Simulation summary

CuAu-ordered In0.5Ga0.5Sb
functional: BLYP
unit cell volume: 142.4 Å³
number of atoms in the cell: 4
volume per atom: 35.60 Å³

rhombohedral Pb3GeSe4 (space group R-3m, No. 166)
functional: rVV10
unit cell volume (hexagonal axes, 48 atoms): 1482 Å³
volume per atom: 30.89 Å³

tetragonal GaRhBa (space group P4/nmm, No. 129)
functional: PBEsol
unit cell volume (Z = 2): 155.2 Å³

tetragonal CuLiF4 (space group I4/mcm, No. 140)
functional: r2SCAN
unit cell volume: 250.6 Å³
number of atoms in the cell: 24
volume per atom: 10.44 Å³

MgZn2O3 (space group P3m1)
functional: SevenNet-l3i5 (machine-learned potential)
unit cell volume: 148.3 Å³
number of formula units Z: 2

orthorhombic Fe5Zr2B4 (space group Fmmm, No. 69)
functional: r2SCAN
unit cell volume: 484.4 Å³
number of formula units Z: 4
volume per atom: 11.01 Å³

orthorhombic MoNbAgS4 (space group Cmcm, No. 63)
functional: r2SCAN+rVV10
unit cell volume (56 atoms): 1070 Å³

Mn2Fe4AlIn5 (space group I4/mmm)
functional: r2SCAN
unit cell volume: 395.0 Å³
number of formula units Z: 2

YFe2CoC (space group P4/mmm)
functional: PET-OMat-S (machine-learned potential)
unit cell volume (Z = 1): 60.04 Å³
volume per atom: 12.01 Å³

LiMgIrSn (space group F-43m)
functional: r2SCAN+rVV10
unit cell volume: 256.5 Å³
number of atoms in the cell: 16
volume per atom: 16.03 Å³

orthorhombic SnGeO4 (space group Immm, No. 71)
functional: PBE
unit cell volume: 536.6 Å³
number of formula units Z: 8

ScAlO3 (space group R3m)
functional: TPSS
unit cell volume (hexagonal axes, 15 atoms): 152.1 Å³
volume per atom: 10.14 Å³